Q: What does DFT (r2SCAN) give for the (010) surface of RbLi6(BO3)2F [Pnma] (ending in Li over O and, on the other side, ending in RbF over Li)?
A: The mean surface energy γ is 0.36 J m⁻² and the mean direction-averaged surface stress (tensile positive) is 0.3 N/m.